Simulation summary

r²SCAN+D3(BJ) predicts that LaPdGe<sub>2</sub> in #63 has a unit cell volume of 332.9 Å³ and a number of atoms in the cell of 16.
EAM (force field) predicts that PtCuAl4 in I422 has a unit cell volume (Z = 2) of 194.3 Å³ and a volume per atom of 16.19 Å³.
r2SCAN meta-GGA gives Ti<sub>3</sub>W in #194 a unit cell volume of 133.8 Å³ and a number of atoms in the cell of 8.
PET-OMat-S (machine-learned potential) predicts that MnRh5Cu2 in I4/mmm has a unit cell volume (Z = 2) of 213.8 Å³.
r²SCAN+SOC gives FrCs<sub>2</sub>ScF<sub>6</sub> in #87 a unit cell volume (20 atoms) of 448.2 Å³ and a volume per atom of 22.41 Å³.
MACE-MPA-0 (machine-learned potential) predicts that Sr<sub>2</sub>BiNbO<sub>6</sub> in #123 has a unit cell volume of 155.6 Å³, a number of atoms in the cell of 10 and a volume per atom of 15.56 Å³.
r2SCAN meta-GGA predicts that Pb<sub>5</sub>Sn<sub>3</sub>Se<sub>8</sub> in #166 has a unit cell volume (hexagonal axes, 48 atoms) of 1376 Å³ and a volume per atom of 28.67 Å³.
AM05 predicts that SrLa<sub>2</sub>S<sub>2</sub>F<sub>4</sub> in #139 has a unit cell volume of 319.2 Å³ and a number of formula units Z of 2.
DFT (PBEsol) predicts that HfZr<sub>2</sub>TiO<sub>8</sub> in #12 has a unit cell volume of 288.5 Å³ and a number of formula units Z of 2.
DFT (PBE) predicts that Cu in #225 has a unit cell volume of 47.93 Å³, a number of atoms in the cell of 4 and a volume per atom of 11.98 Å³.
MACE-MPA-0+D3(BJ) (machine-learned potential) predicts that MgZnTe<sub>2</sub> in #156 has a unit cell volume (4 atoms) of 124.0 Å³.
r²SCAN+rVV10 gives GdLu<sub>2</sub>Al<sub>5</sub>O<sub>12</sub> in #122 a unit cell volume of 1702 Å³ and a number of formula units Z of 8.
r2SCAN meta-GGA predicts that MgS in P42/mnm has a unit cell volume (8 atoms) of 189.2 Å³ and a volume per atom of 23.65 Å³.
Stillinger-Weber (force field) predicts that Cd<sub>3</sub>ZnS<sub>4</sub> in #215 has a unit cell volume of 188.3 Å³, a number of formula units Z of 1 and a volume per atom of 23.54 Å³.
r2SCAN meta-GGA predicts that Li<sub>2</sub>Mn<sub>3</sub>Cl<sub>2</sub>F<sub>8</sub> in #8 has a unit cell volume of 429.9 Å³, a number of formula units Z of 2 and a volume per atom of 14.33 Å³.
r²SCAN+rVV10 gives MgPbAt<sub>4</sub> in #12 a unit cell volume (Z = 2) of 496.4 Å³ and a volume per atom of 41.37 Å³.